Calculated properties

SG4 predicts that monoclinic Hf$_{4}$N$_{3}$ (C2/m) has a unit cell volume (14 atoms) of 180.7 Å³.